{"formula": "ordered Cd₀.₅Zn₀.₅S", "sg": "Pmc2₁", "xc": "r2SCAN", "compliances at 0 K (S11) [1/TPa]": 14.8, "compliances at 0 K (S22) [1/TPa]": 14.4, "compliances at 0 K (S33) [1/TPa]": 10.9, "compliances at 0 K (S12) [1/TPa]": -6.22, "compliances at 0 K (S13) [1/TPa]": -2.85, "compliances at 0 K (S23) [1/TPa]": -3.52}
{"formula": "TiTaO₄", "sg": "I4₁md", "xc": "r2SCAN+U", "compliances at 0 K (S11 + S12) [1/TPa]": 2.64, "compliances at 0 K (S13) [1/TPa]": -1.15, "compliances at 0 K (S33) [1/TPa]": 3.84}